DFT results

compound, symmetry, functional, result
CaFeCuC, P4/nmm, r²SCAN, theoretical bandgap 0.00 eV
C24H22Mn3N28, C2, r2SCAN+rVV10, mean-field critical temperature 90 K; Curie–Weiss θ -59 K
monoclinic Na3YCl6, P21/c, r2SCAN+rVV10, E_form -2.37 eV per atom
Lu(OH)2Br, P2_1/m, HSE06, theoretical direct band gap 5.37 eV; theoretical energy gap including spin-orbit interaction 5.20 eV; theoretical min. direct gap (incl. SOC) 5.20 eV
MgV6O5F19, P1, r2SCAN+U+rVV10, energy above the hull (EAH) 48 meV per atom; calculated density 3.44 g/cm^3
Zr2CuAu3Al2, P3m1, r²SCAN, Zr 4d PDOS at EF (states/eV/Zr atom) 1.09; Cu 3d PDOS at EF (states/eV/Cu atom) 0.12; Au 5d PDOS at EF (states/eV/Au atom) 0.15; Al 3p PDOS at EF (states/eV/Al atom) 0.47
Sb6O7(SO4)2, Ccc2, r²SCAN, mean Sb Bader volume 18.8 Å^3; mean O Bader volume 14.6 Å^3; mean S Bader volume 3.6 Å^3
G-La2Si2O7, P2_1/c, GW (G0W0@r2SCAN), quasi-particle pole strength at the valence band top 0.79